RPA+ on r²SCAN's orbitals gives Ga_i migration in α-quartz silica (+3 charge state) (remark: this method missed its lab check) a ΔEm ([0 0 1] direction) of 0.17 eV.

DFT (r2SCAN) gives Ni_i migration in zircon-type hafnium silicate (+2 charge state, unpaired electrons: 2) (remark: this method missed its lab check) a ΔEm ([0 0 1] direction) of 0.81 eV.

hybrid DFT (HSE06) gives V_Si-mediated Sn_Si diffusion in 4H-silicon carbide (neutral, unpaired electrons: 2) a migration barrier within the (0 0 1) plane of 6.27 eV and an energy at the top of the highest solute-atom jump of 5.07 eV.

RPA+ on HSE06's orbitals predicts that Ca_i migration in aluminum nitride (+2 charge state) (remark: this method missed its lab check) has a migration energy within the (0 0 1) plane of 0.77 eV.

RPA+ on r²SCAN's orbitals predicts that Zn_i migration in gallium arsenide (neutral) has an E_mig for diffusion in three dimensions of 1.24 eV.

DFT (r2SCAN) predicts that S_i migration in bixbyite scandia (+2 charge state) has a barrier to long-range migration in three dimensions of 1.30 eV.

hybrid DFT (HSE06) gives Ru_i migration in gallium nitride (+2 charge state) (remark: At the highest saddle the closed shell isn't the lowest electronic state; If the spin changes on the way, to 2 unpaired electrons, the barrier in r2SCAN could be as low as 2.25 eV; If the spin changes on the way, to 2 unpaired electrons, the barrier in HSE06 could be as low as 2.46 eV; this method missed its lab check) a migration energy within the (0 0 1) plane of 2.81 eV.

RPA+ on r²SCAN's orbitals gives Mn_i migration in corundum aluminum oxide (+1 charge state) (remark: At the highest saddle the closed shell isn't the lowest electronic state; If the spin changes on the way, to 4 unpaired electrons, the barrier in r2SCAN could be as low as 2.69 eV; If the spin changes on the way, to 4 unpaired electrons, the barrier in HSE06 could be as low as 2.47 eV; If the spin changes on the way, to 2 unpaired electrons, the barrier in r2SCAN in the smaller cell could be as low as 3.43 eV; this method missed its lab check) a migration energy within the (0 0 1) plane of 4.35 eV.

hybrid DFT (HSE06) predicts that C_i migration in magnesium oxide (+4 charge state) has a barrier to long-range migration in three dimensions of 2.69 eV.

hybrid DFT (HSE06) predicts that Au migration by the interstitial mechanism in TiO2 (rutile, charge +1) (remark: this method missed its lab check) has a ΔEm ([0 0 1] direction) of 0.72 eV.

DFT (r2SCAN) gives S_i migration in β-silicon nitride (neutral) (remark: this method missed its lab check) a ΔEm ([0 0 1] direction) of 0.77 eV.

hybrid DFT (HSE06) predicts that Ag_i migration in orthorhombic yttrium fluoride (neutral, unpaired electrons: 1) has a barrier to migration in the [0 1 0] direction of 0.53 eV.

hybrid DFT (HSE06) predicts that Cl migration by the interstitial mechanism in ZrO2 (tetragonal, charge -1) (remark: The r2SCAN search in the smaller supercell gave a path whose top lies 0.7 eV above this path's highest saddle in that same cell; With this defect the whole of the smaller supercell can distort from the tetragonal structure, and fall in r2SCAN by 1.8 eV; The lowest form's or the saddle's largest moves, in the smaller cell and then in HSE06, add up to over 0.8 Å, so HSE06's value is less sure; r2SCAN's value in the smaller cell, where this and the later corrections are taken, differs from the larger cell's by 0.20 eV; this method missed its lab check) has a migration energy within the (0 0 1) plane of 0.93 eV.

RPA+ on r²SCAN's orbitals predicts that Sb_i migration in zinc oxide (+3 charge state) (remark: In r2SCAN a form with the displaced host atom further from the guest, or the host further rearranged, lies up to 0.3 eV below the lowest compact form; this method missed its lab check) has a migration energy within the (0 0 1) plane of 1.06 eV.

DFT (r2SCAN) predicts that V_Al-mediated Zn_Al diffusion in aluminum has a barrier to long-range migration in three dimensions of 0.72 eV, an energy at the top of the highest solute-atom jump of 0.46 eV, a diffusional activation energy of 1.44 eV, a vacancy formation energy (Evf) of 0.79 eV and a solute-vacancy binding energy (positive when binding is favorable) of 0.07 eV. In the lab, Al (fcc, Fm-3m) shows an activation energy of diffusion of 116.1 kJ/mol (for Zn).

hybrid DFT (HSE06) gives Cr_i migration in zincblende boron nitride (+2 charge state, unpaired electrons: 2) (remark: this method missed its lab check) an E_mig for diffusion in three dimensions of 2.34 eV.

DFT (r2SCAN) predicts that Ga migration by the vacancy mechanism in Ir (Fm-3m) (fcc, on Ir's site, paired with a vacancy of Ir) has a barrier to long-range migration in three dimensions of 2.41 eV, an energy at the top of the highest solute-atom jump of 0.35 eV, a diffusional activation energy of 3.88 eV, a vacancy formation energy (Evf) of 1.58 eV and a solute-vacancy binding energy (positive when binding is favorable) of 0.11 eV.

hybrid DFT (HSE06) predicts that Al migration by the interstitial mechanism in C (Fd-3m) (diamond-cubic, charge +1) has a barrier to long-range migration in three dimensions of 0.58 eV.

DFT (r2SCAN) gives Ru_i migration in ordered zincblende In0.5Ga0.5As (+1 charge state, unpaired electrons: 1) (remark: The search reached its limit of time before it had tried every likely hop, so a lower path is likelier than usual) a migration energy within the (0 0 1) plane of 0.48 eV.

DFT (r2SCAN) gives Cl_i migration in gallium phosphide (+1 charge state) a barrier to long-range migration in three dimensions of 1.14 eV.

r²SCAN on a learned potential's paths predicts that O migration by the vacancy mechanism in orthorhombic CaZrO3 (Pnma) (charge: -2, path: the easiest) has a migration energy of 0.55 eV.

RPA+ on HSE06's orbitals gives V_In-mediated Si_In diffusion in bixbyite indium(III) oxide (-2 charge state) (remark: In earlier runs, with structures that HSE06 relaxed itself, its barrier was 2.00 eV, so r2SCAN's may not suit this or the later methods; this method missed its lab check) an E_mig for diffusion in three dimensions of 2.15 eV.

DFT (r2SCAN) predicts that V_O-mediated N_O diffusion in monoclinic hafnia (-1 charge state) has a barrier to migration in the [0 1 0] direction of 3.24 eV, an energy at the top of the highest solute-atom jump of 3.09 eV, a (1 0 0) in-plane migration barrier (upper bound) of 3.34 eV and an activation barrier for 3D migration (upper bound) of 3.37 eV.

r²SCAN+rVV10 on a learned potential's paths gives Ag_i migration in AgVP2Se6 (#1) (ion charge: 1, path: the easiest) a migration energy of 0.45 eV.

DFT (r2SCAN) gives V_O-mediated F_O diffusion in rutile germania (+3 charge state) (remark: The guest and the vacancy have formal charges of one sign, so they may repel, and be kept together only by the definition) a barrier to migration in the [0 0 1] direction of 1.72 eV, an energy at the top of the highest solute-atom jump of 1.70 eV and an activation barrier for 3D migration (upper bound) of 1.83 eV.

HSE06 on a learned potential's paths predicts that Ba vacancy diffusion in Ba2InAlO5 (#194) (ion charge: 2, path: the easiest) has a migration energy of 1.65 eV.

HSE06 on a learned potential's paths predicts that Al migration by the interstitial mechanism in Ga3AlP4 (I-42m) (charge: 3, path: the easiest) has a migration energy of 1.25 eV.

RPA+ on HSE06's orbitals predicts that Zn_i migration in bixbyite yttria (neutral) (remark: In r2SCAN a form with the displaced host atom further from the guest, or the host further rearranged, lies up to 0.4 eV below the lowest compact form; this method missed its lab check) has an E_mig for diffusion in three dimensions of 0.32 eV.